First-principles data

formula; space group; functional; remark; result
Ta3Nb2N5; No. 38; PET-OMAD-S (machine-learned potential); -; "unit-cell volume 213.1 Å³; number of formula units Z 2"
Sr2PdGa3; P-6m2; r2SCAN; -; "unit-cell volume 151.4 Å³; number of atoms in the cell 6; volume per atom 25.23 Å³"
ordered HgIn0.5GaAl0.5S4; No. 3; HSE06+D3; -; unit-cell volume (14 atoms) 312.6 Å³
ordered CdSe0.4Te0.6; No. 8; bond-order (force field); -; "unit-cell volume 625.3 Å³; number of atoms in the cell 20"
Ni3IrO5; No. 12; r2SCAN+U; -; unit-cell volume (Z = 4) 369.0 Å³
Li4MoCrO8; No. 38; MACE-MPA-0 (machine-learned potential); -; unit-cell volume (Z = 2) 334.0 Å³
Cr5Mn; No. 65; r2SCAN; doubtful; "unit-cell volume 159.3 Å³; number of atoms in the cell 12"
LiZn2Al2AsS4; No. 5; r2SCAN; -; unit-cell volume (20 atoms) 405.8 Å³